Calculated properties

Within r²SCAN+rVV10, Ce₃HfK₄S₈ (R-3m) is found to have a plasma frequency of 1.43 eV, a rms Fermi velocity of 2.24 ×10⁵ m/s, a resistivity times mean free path of 55.4 ×10⁻¹⁶ Ω m², a lowest plasma frequency of 1.17 eV, a highest plasma frequency of 1.55 eV and a resistivity times mean free path along best axis of 47.7 ×10⁻¹⁶ Ω m².

Within HSE06 + SOC, conduction electrons in C₁₄H₁₂CdN₈S₂ (P-1) (remark: The electrons are so heavy that they may hop rather than move in bands, which the calculation assumes) is found to have a Seebeck coefficient at 600 K (doping 1e+18 per cm³) of -738 μV/K, a Seebeck coefficient at 600 K (doping 1e+19 per cm³) of -539 μV/K, a Seebeck coefficient at 600 K (doping 1e+20 per cm³) of -340 μV/K and a Seebeck coefficient at 600 K (doping 1e+21 per cm³) of -132 μV/K.

Within r²SCAN+rVV10, C₅H₁₅NO₆P₂ (P-1) is found to have a formation energy of -0.8 eV/atom.

A Sr-for-Ag substitution in keutschite (AgAsCu₂S₄) was studied in HSE06 hybrid DFT, where its transition level above valence band (+1/0) equals 1.18 eV and its transition level below conduction band (+1/0) equals 0.01 eV.

stannous chlorofluoride (Pnma) was studied in r²SCAN+rVV10, where its hole mass (along c) equals 3.0 m_e, its hole mass (along a) equals 3.9 m_e and its hole mass (along b) equals 15 m_e.

Within r²SCAN+rVV10 with HSE06 band edges, La₂SiO₅(100) with a Tl(0001) overlayer is found to have an electron barrier of 2.53 eV.

Y2NiCu3Ge4 (P-4m2) was studied in r2SCAN meta-GGA, where its volume equals 17 Å³/atom.

TaVMoO6 (P-31c) was studied in r²SCAN+U, where its states at the Fermi level equals 0.031 per eV per atom.

Ba₂CuPt (R3m) (-2.25% (0001) biaxial strain) was studied in HISS, where its theoretical band gap equals 0.0 eV.

Within r2SCAN meta-GGA, Al₂AuPt₂ (P4/mbm) is found to have a states at the Fermi level per eV per atom of its element (Pt 5d) of 0.14, a states at the Fermi level per eV per atom of its element (Au 5d) of 0.064 and a states at the Fermi level per eV per atom of its element (Al 3p) of 0.19.

Within r2SCAN meta-GGA, In₃PdPt₂Y₃ (P-62m) is found to have a highest phonon energy of 24 meV.

La₂O₄ (Immm) was studied in r2SCAN meta-GGA, where its mean on site force constant (La) equals 212 N/m and its mean on site force constant (O) equals 149 N/m.